Calculated properties

compound & space group & method & result \\
\hline
Sr3MoS6 & C2/m, No. 12 & DFT-PBEsol & conventional cell volume 491.3 Å³; number of formula units Z 2 \\
Sr4Sb2O & I4mm, No. 107 & DFT (r2SCAN) & cell volume (Z = 2) 429.9 Å³ \\
Fe2Mo3O8 & P63mc & revTPSS & unit cell volume 287.0 Å³; number of atoms in the cell 26 \\
GaBP2 & P-4m2, No. 115 & PET-OMAD-S (machine-learned potential) & conventional cell volume (4 atoms) 61.65 Å³ \\
CoSnF6 & R-3, No. 148 & HSEsol & unit-cell volume (hexagonal axes) 331.1 Å³; number of atoms in the cell 24; volume per atom 13.80 Å³ \\
Cs2BiF5 & I4mm & DFT (r2SCAN) & cell volume V (16 atoms) 389.0 Å³ \\
K2SmP2S7 & C2, No. 5 & r2SCAN+rVV10 & conventional cell volume (48 atoms) 1250 Å³; volume per atom 26.04 Å³ \\
ZnAl & R-3m, No. 166 & DFT-PBE & cell volume (hexagonal axes, 6 atoms) 95.37 Å³; volume per atom 15.89 Å³ \\
TaGe & F-43m, No. 216 & DFT (r2SCAN) & unit cell volume 196.5 Å³; number of atoms in the cell 8; volume per atom 24.57 Å³ \\
Ca2GeSiN4 & Pbca, No. 61 & DFT (r2SCAN) & unit cell volume 811.5 Å³; number of formula units Z 8 \\
ReGa31Sb8As24 & R3m & DFT (r2SCAN) & volume of the conventional unit cell (hexagonal axes) 4646 Å³; number of formula units Z 3; volume per atom 24.20 Å³ \\
ordered Hf0.25Zr0.75Se2 & P-42m, No. 111 & SevenNet-0+D3(BJ) (machine-learned potential) & unit cell volume (12 atoms) 277.3 Å³ \\